DFT results

compound	symmetry	functional	remark	result
magnesium dititanate (MgTi2O5)	Cc, No. 9	r²SCAN	-	unit cell volume 336.3 Å³; number of atoms in the cell 32; volume per atom 10.51 Å³
alpha-GeSe	Pnma	rev-vdW-DF2	-	conventional cell volume 187.2 Å³; number of atoms in the cell 8
cesium osmium tungsten oxide (CsOsWO6)	Imma, No. 74	r²SCAN	-	unit-cell volume (36 atoms) 541.4 Å³; volume per atom 15.04 Å³
AgZnAsO4	I-4, No. 82	r²SCAN	-	volume of the unit cell (14 atoms) 203.9 Å³; volume per atom 14.57 Å³
LaTaP2Cl2	R-3m, No. 166	rev-vdW-DF2	-	volume of the conventional unit cell (hexagonal axes) 416.3 Å³; number of formula units Z 3
tungsten manganese boride (W3Mn2B4)	Imm2, No. 44	r²SCAN	-	unit cell volume (Z = 2) 186.1 Å³; volume per atom 10.34 Å³
Pt	Fm-3m	GGA-PBEsol	-	cell volume (4 atoms) 60.19 Å³
strontium zirconium titanium oxide (Sr2ZrTiO6)	P4/mmm, No. 123	GGA-PBE	-	cell volume V (10 atoms) 134.3 Å³; volume per atom 13.43 Å³
silver phosphide (Ag8P)	I4/mmm, No. 139	GGA-PBEsol	-	volume of the conventional unit cell (18 atoms) 296.3 Å³
GeSn4SeTe4	I4mm	PET-OMAD-S (machine-learned potential)	-	volume of the conventional unit cell 581.8 Å³; number of formula units Z 2
yttrium cobalt hafnium nitride (YCoHfN3)	R3m, No. 160	r²SCANh	-	cell volume (hexagonal axes) 227.2 Å³; number of formula units Z 3
Sn6Si3Ge	Imm2, No. 44	GGA-PBEsol	-	unit cell volume 572.3 Å³; number of formula units Z 2
hexagonal close-packed iridium	-	DFT-LDA	-	volume of the unit cell 27.75 Å³; number of atoms in the cell 2
BaSrZrMnO6	F-43m, No. 216	MACE-MPA-0 (machine-learned potential)	not the ground state	cell volume V (40 atoms) 533.9 Å³
hafnium niobium titanium nitride (HfNbTi2N4)	I4/mmm, No. 139	r²SCAN	-	volume of the conventional unit cell 166.6 Å³; number of atoms in the cell 16
sodium lithium niobium oxide (NaLiNb2O6)	R32, No. 155	SevenNet-0 (machine-learned potential)	-	volume of the unit cell (hexagonal axes, 30 atoms) 355.0 Å³